First-principles data

Au3In2 (P-3m1) by DFT-r2SCAN -> energy above hull 7 meV/atom, cohesive energy 3.23 eV/atom, states at Fermi level 0.26 per eV per atom, unenhanced Sommerfeld coefficient 3.05 mJ/(mol K²), density 12.85 g/cm³, formation energy with spin-orbit coupling -0.223 eV/atom
ScInAl2N4 (I-4) by DFT-PBEsol -> lowest optical phonon at the zone centre (negative if imaginary) 185.1 cm⁻¹, mean electronic relative permittivity 6.009, mean linear thermal expansion coefficient at 300 K 3.249 10⁻⁶/K, mean Grüneisen parameter at 300 K 0.711, heat capacity at constant pressure at 300 K 138.96 J/(mol K), entropy at 298.15 K 119.52 J/(mol K)